r²SCAN gives La2Pt3Si4Ta [No. 115] an energy above hull of 55 meV/atom, a cohesive energy of 6.20 eV/atom, a states at Fermi level of 0.36 per eV per atom, an unenhanced Sommerfeld coefficient of 8.4 mJ/(mol K²), a density of 10.24 g/cm³ and a formation energy with spin-orbit coupling of -1.043 eV/atom. r²SCAN predicts that AlFeV6 [No. 38] has an energy above hull of 86 meV/atom, a cohesive energy of 4.63 eV/atom, a states at Fermi level of 0.76 per eV per atom, an unenhanced Sommerfeld coefficient of 14.32 mJ/(mol K²) and a density of 6.13 g/cm³. r²SCAN gives Ir2Te3 [R-3c] an energy above hull of 55 meV/atom, a cohesive energy of 4.47 eV/atom, a states at Fermi level of 0.05 per eV per atom, an unenhanced Sommerfeld coefficient of 0.65 mJ/(mol K²), a density of 10.93 g/cm³ and a formation energy with spin-orbit coupling of -0.232 eV/atom. r²SCAN gives Ca2Rh5B2Bi [P4/mbm] an energy above hull of 51 meV/atom, a cohesive energy of 5.17 eV/atom, a states at Fermi level of 0.41 per eV per atom, an unenhanced Sommerfeld coefficient of 9.8 mJ/(mol K²), a density of 9.06 g/cm³ and a formation energy with spin-orbit coupling of -0.544 eV/atom. r²SCAN predicts that AgGa2PdSc4 [No. 166] has an energy above hull of 14 meV/atom, a cohesive energy of 4.23 eV/atom, a states at Fermi level of 0.51 per eV per atom, an unenhanced Sommerfeld coefficient of 9.52 mJ/(mol K²) and a density of 5.86 g/cm³. r²SCAN predicts that Fe3MnZr4 [No. 123] has an energy above hull of 120 meV/atom, a cohesive energy of 5.02 eV/atom, a states at Fermi level of 0.97 per eV per atom, an unenhanced Sommerfeld coefficient of 18.32 mJ/(mol K²) and a density of 7.12 g/cm³. r²SCAN gives Au2Ca4Pd [No. 166] an energy above hull of 44 meV/atom, a cohesive energy of 3.45 eV/atom, a states at Fermi level of 0.62 per eV per atom, an unenhanced Sommerfeld coefficient of 10.29 mJ/(mol K²), a density of 6.02 g/cm³ and a formation energy with spin-orbit coupling of -0.699 eV/atom. r²SCAN predicts that NbCo9Al2 [P4/mmm] has an energy above hull of 89 meV/atom, a cohesive energy of 4.83 eV/atom, a states at Fermi level of 0.61 per eV per atom, an unenhanced Sommerfeld coefficient of 17.2 mJ/(mol K²) and a density of 7.95 g/cm³. r²SCAN gives AgNSc2Y [No. 123] an energy above hull of 70 meV/atom, a cohesive energy of 4.91 eV/atom, a states at Fermi level of 0.63 per eV per atom, an unenhanced Sommerfeld coefficient of 7.40 mJ/(mol K²) and a density of 5.31 g/cm³. r²SCAN gives KS16V10 [No. 13] an energy above hull of 6 meV/atom, a cohesive energy of 4.76 eV/atom, a states at Fermi level of 0.10 per eV per atom, an unenhanced Sommerfeld coefficient of 6.8 mJ/(mol K²) and a density of 3.47 g/cm³. r²SCAN gives Au2Mg4Zn [No. 166] an energy above hull of 25 meV/atom, a cohesive energy of 2.60 eV/atom, a states at Fermi level of 0.28 per eV per atom, an unenhanced Sommerfeld coefficient of 4.69 mJ/(mol K²), a density of 6.96 g/cm³ and a formation energy with spin-orbit coupling of -0.444 eV/atom. r²SCAN predicts that Ni2Pt [C2/m] has an energy above hull of 9 meV/atom, a cohesive energy of 5.09 eV/atom, a states at Fermi level of 1.21 per eV per atom, an unenhanced Sommerfeld coefficient of 8.58 mJ/(mol K²), a density of 14.03 g/cm³ and a formation energy with spin-orbit coupling of -0.089 eV/atom. r²SCAN gives hexagonal YbCu5 [P6/mmm] an energy above hull of 0.0 meV/atom, a cohesive energy of 3.75 eV/atom, a states at Fermi level of 0.64 per eV per atom, an unenhanced Sommerfeld coefficient of 9.00 mJ/(mol K²), a density of 9.39 g/cm³ and a formation energy with spin-orbit coupling of -0.176 eV/atom. In experiments on YbCu5 (C15b (AuBe5 type), F-43m), the Sommerfeld coefficient is 550.2 mJ/(mol K²). r²SCAN predicts that MoV3W4 [No. 123] has an energy above hull of 20 meV/atom, a cohesive energy of 6.52 eV/atom, a states at Fermi level of 0.53 per eV per atom, an unenhanced Sommerfeld coefficient of 10.00 mJ/(mol K²), a density of 13.84 g/cm³ and a formation energy with spin-orbit coupling of -0.078 eV/atom. r²SCAN+rVV10 predicts that KMgPu2Cl8 [P2/m] has an energy above hull of 91 meV/atom, a cohesive energy of 4.05 eV/atom, a states at Fermi level of 0.44 per eV per atom, an unenhanced Sommerfeld coefficient of 12.4 mJ/(mol K²), a density of 4.06 g/cm³ and a formation energy with spin-orbit coupling of -2.286 eV/atom. r²SCAN gives RhIrZn6 [Pmm2] an energy above hull of 17 meV/atom, a cohesive energy of 2.99 eV/atom, a states at Fermi level of 0.35 per eV per atom, an unenhanced Sommerfeld coefficient of 6.64 mJ/(mol K²), a density of 10.51 g/cm³ and a formation energy with spin-orbit coupling of -0.308 eV/atom.